At the VASP (RPBE) level, Pt/Re/Os(0001), 200 °C shows a center of the d band of -2.74 eV, a lowest energy of exchange with the subsurface layer of 1.14 eV, a C–O stretching mode of atop-bound CO of 2065 1/cm and a temperature for thermal desorption of 272 K.
According to our DFT code (PBE), the Au₃Pt/Pd/Ag(111) surface (T = 150 °C) has a center of the d band of -2.93 eV, a lowest energy of exchange with the subsurface layer of -0.05 eV, an energy of CO adsorption of -2.11 eV, a metal–CO stretching wavenumber at the top site of 511 1/cm and a C–O stretching mode of atop-bound CO of 2059 1/cm.